DFT results

## DyMgIn (P-62m)
DFT-r2SCAN results
reflectance at 450 nm: 55 %
reflectance at 550 nm: 60 %
reflectance at 633 nm: 61 %
reflectance at 650 nm: 62 %

## RuIr5 (P4/mmm)
DFT-r2SCAN results
reflectance at 450 nm: 74 %
reflectance at 550 nm: 74 %
reflectance at 633 nm: 75 %
reflectance at 650 nm: 75 %

## AuRh2Se4 (Fd-3m)
DFT-r2SCAN results
reflectance at 450 nm: 49 %
reflectance at 550 nm: 45 %
reflectance at 633 nm: 41 %
reflectance at 650 nm: 41 %

## Sr2ZrPd3Sb4 (P-4m2)
DFT-r2SCAN results
reflectance at 450 nm: 38 %
reflectance at 550 nm: 40 %
reflectance at 633 nm: 39 %
reflectance at 650 nm: 41 %

## ScNi3B2 (Imma)
DFT-r2SCAN results
reflectance at 450 nm: 41 %
reflectance at 550 nm: 45 %
reflectance at 633 nm: 53 %
reflectance at 650 nm: 55 %

## PbTe3 (I4/mmm)
r2SCAN+rVV10 results
reflectance at 450 nm: 80 %
reflectance at 550 nm: 77 %
reflectance at 633 nm: 68 %
reflectance at 650 nm: 66 %

## Pd3Zn (Pm-3m)
DFT-r2SCAN results
reflectance at 450 nm: 59 %
reflectance at 550 nm: 63 %
reflectance at 633 nm: 64 %
reflectance at 650 nm: 63 %

## Mg3Pt3Al (Cmmm)
DFT-r2SCAN results
reflectance at 450 nm: 52 %
reflectance at 550 nm: 58 %
reflectance at 633 nm: 68 %
reflectance at 650 nm: 69 %

## Mg2ZnAl (Pmmm)
DFT-r2SCAN results
reflectance at 450 nm: 85 %
reflectance at 550 nm: 84 %
reflectance at 633 nm: 82 %
reflectance at 650 nm: 81 %

## Sc5Mg2Hf (I4/mmm)
DFT-r2SCAN results
reflectance at 450 nm: 52 %
reflectance at 550 nm: 57 %
reflectance at 633 nm: 57 %
reflectance at 650 nm: 56 %

## ZrOs2 (P6_3/mmc)
DFT-r2SCAN results
reflectance at 450 nm: 58 %
reflectance at 550 nm: 62 %
reflectance at 633 nm: 65 %
reflectance at 650 nm: 65 %

## CaY2Cu4Ga2 (C2/m)
DFT-r2SCAN results
reflectance at 450 nm: 50 %
reflectance at 550 nm: 64 %
reflectance at 633 nm: 66 %
reflectance at 650 nm: 66 %

## LaY2Ga6 (P6/mmm)
DFT-r2SCAN results
reflectance at 450 nm: 42 %
reflectance at 550 nm: 46 %
reflectance at 633 nm: 55 %
reflectance at 650 nm: 55 %

## Mg8Ag6Sn (R-3)
DFT-r2SCAN results
reflectance at 450 nm: 66 %
reflectance at 550 nm: 65 %
reflectance at 633 nm: 68 %
reflectance at 650 nm: 68 %

## BaAu11Al (C2/m)
DFT-r2SCAN results
reflectance at 450 nm: 51 %
reflectance at 550 nm: 63 %
reflectance at 633 nm: 68 %
reflectance at 650 nm: 69 %

## MgAu7Al2 (I4/mmm)
DFT-r2SCAN results
reflectance at 450 nm: 74 %
reflectance at 550 nm: 81 %
reflectance at 633 nm: 83 %
reflectance at 650 nm: 83 %

## VCoIrAl (F-43m)
DFT-r2SCAN results
reflectance at 450 nm: 66 %
reflectance at 550 nm: 55 %
reflectance at 633 nm: 49 %
reflectance at 650 nm: 48 %

## LaRh5As2 (Immm)
DFT-r2SCAN results
reflectance at 450 nm: 54 %
reflectance at 550 nm: 57 %
reflectance at 633 nm: 57 %
reflectance at 650 nm: 58 %

## Y8SnBi3Te4 (R-3m)
r2SCAN+rVV10 results
reflectance at 450 nm: 34 %
reflectance at 550 nm: 35 %
reflectance at 633 nm: 33 %
reflectance at 650 nm: 33 %

## CaLaRh2Al4 (Amm2)
DFT-r2SCAN results
reflectance at 450 nm: 45 %
reflectance at 550 nm: 46 %
reflectance at 633 nm: 53 %
reflectance at 650 nm: 55 %

## Ba3CaY3Te8 (R-3m)
r2SCAN+rVV10 results
reflectance at 450 nm: 31 %
reflectance at 550 nm: 23 %
reflectance at 633 nm: 20 %
reflectance at 650 nm: 20 %

## BaNiCuGe2 (I-4m2)
DFT-r2SCAN results
reflectance at 450 nm: 42 %
reflectance at 550 nm: 42 %
reflectance at 633 nm: 53 %
reflectance at 650 nm: 54 %

## Hf3Pt2AuZn3 (P-62m)
DFT-r2SCAN results
reflectance at 450 nm: 55 %
reflectance at 550 nm: 57 %
reflectance at 633 nm: 54 %
reflectance at 650 nm: 53 %

## Cu6SnWS8 (P-4m2)
DFT-r2SCAN results
reflectance at 450 nm: 39 %
reflectance at 550 nm: 36 %
reflectance at 633 nm: 37 %
reflectance at 650 nm: 38 %

## Pd8SnSb2 (C2/m)
DFT-r2SCAN results
reflectance at 450 nm: 50 %
reflectance at 550 nm: 57 %
reflectance at 633 nm: 59 %
reflectance at 650 nm: 59 %

## La8Ir3AuTe4 (R-3m)
r2SCAN+rVV10 results
reflectance at 450 nm: 41 %
reflectance at 550 nm: 34 %
reflectance at 633 nm: 29 %
reflectance at 650 nm: 28 %

## LiNi3Si (Cmcm)
DFT-r2SCAN results
reflectance at 450 nm: 47 %
reflectance at 550 nm: 54 %
reflectance at 633 nm: 57 %
reflectance at 650 nm: 58 %

## CaAgAuGa2 (Imm2)
DFT-r2SCAN results
reflectance at 450 nm: 60 %
reflectance at 550 nm: 67 %
reflectance at 633 nm: 63 %
reflectance at 650 nm: 62 %

## Pd5P (C2/m)
DFT-r2SCAN results
reflectance at 450 nm: 50 %
reflectance at 550 nm: 55 %
reflectance at 633 nm: 60 %
reflectance at 650 nm: 61 %

## HfRh4 (I4/m)
DFT-r2SCAN results
reflectance at 450 nm: 71 %
reflectance at 550 nm: 70 %
reflectance at 633 nm: 71 %
reflectance at 650 nm: 71 %

## Ta2Pt9Ag (P4/mmm)
DFT-r2SCAN results
reflectance at 450 nm: 62 %
reflectance at 550 nm: 59 %
reflectance at 633 nm: 60 %
reflectance at 650 nm: 60 %

## BaSr5Zn6 (Cmmm)
DFT-r2SCAN results
reflectance at 450 nm: 63 %
reflectance at 550 nm: 62 %
reflectance at 633 nm: 61 %
reflectance at 650 nm: 60 %